Q: What does HSE06 give for Na on Mg's site next to a vacancy of Mg in MgO (Fm-3m)?
A: The spin magnetic moment in the +1 charge state is 4 μ_B, the spin magnetic moment in the 0 charge state is 3 μ_B, the spin magnetic moment in the -1 charge state is 2 μ_B, the spin magnetic moment in the -2 charge state is 1 μ_B and the spin magnetic moment in the -3 charge state is 0 μ_B.

Task: estimate the HSE06+D3(BJ) result for TiSnS2Se2 (P-3m1).
Answer: theoretical energy gap 0.82 eV

Task: estimate the r2SCAN+rVV10 result for C5H5CuIN3O2 (P2_1/c).
Answer: average QTAIM charge of Cu 0.45 e, average QTAIM charge of C 0.40 e, average QTAIM charge of O -0.52 e, average QTAIM charge of N -0.76 e, average QTAIM charge of H 0.26 e and average QTAIM charge of I -0.44 e

Q: What does r2SCAN give for a (21-31)-oriented Lu3AlO6 surface (R-3)?
A: The surface ionization potential is 5.41 eV.

Q: What does r2SCAN+rVV10 give for GaSBr (Pmn21)?
A: The ΔE_hull is 0.0 meV atom⁻¹, the atomisation energy per atom is 3.42 eV/atom and the density is 3.97 g/cm^3.

Q: What does r2SCAN, against HSE06's band edges give for substitutional In on the Ge site in zinc metagermanate (Pnma)?
A: The acceptor ionization energy is 0.76 eV and the deepest defect transition level, from the nearer of the VBM and CBM is 0.76 eV.

Task: estimate the r2SCAN+rVV10 result for rock-salt lead(II) sulfide.
Answer: modulus of elasticity in shear 33.1 GPa, elastic modulus 84.1 GPa, Poisson's ratio ν 0.27, density 7.58 g/cm^3, inverse volume compressibility 60.8 GPa and A_U 1.9
When it is measured, the shear modulus is 32.6 GPa (galena, 293 K), the Young's modulus is 68.95 GPa (polycrystal, PECS sintered, resonant ultrasound spectroscopy), the Poisson's ratio is 0.27 (polycrystal), the density is 7.61 g/cm³ (cubic) and the bulk modulus is 62 GPa (cubic, polycrystal, 293 K).

Q: What does r2SCAN+rVV10 give for Zr6Ti4ZnAg (I4/mmm)?
A: The ΔE_f is -0.02 eV/atom.

Q: What does PET-MAD-S 1.6 (machine-learned potential) give for Ca2Ag7AuP4 (Pm)?
A: The bulk modulus B_0 is 79 GPa.

Task: estimate the r2SCAN+U result for Li2Mn3SnO8 (Cmc2_1).
Answer: theoretical minimum direct band gap 1.33 eV and theoretical band gap with SOC 1.28 eV

Task: estimate the HSE06 + spin-orbit coupling result for holes in α-beryllium hydride (Ibam).
Answer: Seebeck coefficient at 600 K and a carrier concentration of 1e+18 cm⁻³ 751 μV K⁻¹, Seebeck coefficient at 600 K and a carrier concentration of 1e+19 cm⁻³ 553 μV K⁻¹, Seebeck coefficient at 600 K and a carrier concentration of 1e+20 cm⁻³ 356 μV K⁻¹ and Seebeck coefficient at 600 K and a carrier concentration of 1e+21 cm⁻³ 169 μV K⁻¹

Q: What does r2SCAN give for Y4CuAu3 (Pmm2)?
A: The bare plasma frequency ω_pl is 3.53 eV, the rms electron group velocity at E_F is 3.96 ×10⁵ m/s, the figure of merit ρ_0λ is 16.7 ×10⁻¹⁶ Ω m², the ω_p,min is 3.02 eV, the max. plasma freq. is 3.97 eV and the electrical resistivity times electron mean free path (ρ·λ) for transport along the best axis is 13.9 ×10⁻¹⁶ Ω m².

Task: estimate the r2SCAN result for Sc6GeTe3Se2 (C2/m).
Answer: electric field gradient V_zz at Ge 0.58 ×10²¹ V/m², Ge quadrupolar asymmetry parameter η_Q 0.05, abs(C_Q) for Ge 2.74 MHz, highest ν_NQR(Ge) 0.457 MHz, electric field gradient V_zz at Se -1.48 ×10²¹ V/m² and Se quadrupolar asymmetry parameter η_Q 0.09

Task: estimate the r2SCAN result for the 119Sn Mössbauer spectrum of Mn2Ga2Sn (C2/m).
Answer: Sn isomer shift relative to CaSnO3 or SnO2 1.84 mm/s, QS(Sn) -1.82 mm/s, electric field gradient V_zz at Sn 21.8 ×10²¹ V/m² and Sn quadrupolar asymmetry parameter η_Q 0.19

Q: What does r2SCAN give for LaMgAu4In2 (R-3m)?
A: The modulus of elasticity in shear is 25.8 GPa, the elastic modulus is 70.2 GPa, the Poisson's ratio ν is 0.36, the density is 11.4 g/cm^3, the inverse volume compressibility is 79.9 GPa and the A_U is 1.5.

Task: estimate the r2SCAN result for HfRhBi (F-43m).
Answer: hafnium 5d occupation number per atom 2.9, VBM-referenced center of mass of the occupied Hf 5d partial DOS -2.38 eV, rhodium 4d occupation number per atom 8.4, VBM-referenced center of mass of the occupied Rh 4d partial DOS -2.89 eV, bismuth 6s occupation number per atom 1.6 and VBM-referenced center of mass of the occupied Bi 6s partial DOS -11.69 eV

Task: estimate the r2SCAN result for Li2AgBiF6 (R3).
Answer: fluorine 2p occupation number per atom 5.7 and VBM-referenced center of mass of the occupied F 2p partial DOS -3.49 eV

Task: estimate the r2SCAN result for MnRu3 (Pm-3m).
Answer: magnetization M 0.18 μ_B/atom

Task: estimate the HSE06 result for YIn2AlN4 (Cmmm).
Answer: volume per atom 11.9 Å3/atom

Q: What does HSE06 give for Sc6OsO12 (R-3)?
A: The theoretical minimum direct band gap is 1.44 eV.

Task: estimate the r2SCAN result for a (0001)-oriented C40 tantalum disilicide surface (P6_222).
Answer: work function 4.21 eV
In experiments on TaSi2 (P6222), the work function is 4.71 eV (298 K).

Task: estimate the PBEsol result for Ta2NiAl3 (P6_3/mmc).
Answer: lowest zone-center optical phonon frequency (negative if imaginary) 113.2 cm⁻¹, phonon contribution to the basal-plane electrical resistivity at room temperature 31.86 μΩ-cm, 300 K lattice-scattering resistivity along c 8.667 μΩ-cm, dimensionless electron–phonon coupling λ_el-ph 0.129 and electron MFP at room temperature 15.03 nm

Task: estimate the r2SCAN+rVV10 result for HfOSCl6 (P21/c).
Answer: O–S nearest-neighbor distance 1.48 Å, S–Cl nearest-neighbor distance 2.05 Å, Hf–O nearest-neighbor distance 2.23 Å and Hf–Cl nearest-neighbor distance 2.34 Å

Task: estimate the r2SCAN+rVV10 result for C11H11FN2OS (P-1).
Answer: electric field gradient V_zz at O -15.8 ×10²¹ V/m², O quadrupolar asymmetry parameter η_Q 0.02, abs(C_Q) for O 9.81 MHz, highest ν_NQR(O) 2.94 MHz, electric field gradient V_zz at S 21.3 ×10²¹ V/m² and S quadrupolar asymmetry parameter η_Q 0.67